Simulation summary

* CsCN (R3m): AFQMC on cohesion (with the RPA's size correction) atomisation energy per atom calculated with AFQMC 4.83 eV per atom, relative correlation contribution to the cohesive energy 37 %
* zinc telluride (P6₄22): AFQMC on cohesion (with the RPA's size correction) atomisation energy per atom calculated with AFQMC 2.336 eV per atom, relative correlation contribution to the cohesive energy 53 % [experiment: ZnTe (F-43m): cohesive energy 2.28 eV per atom (heats of formation)]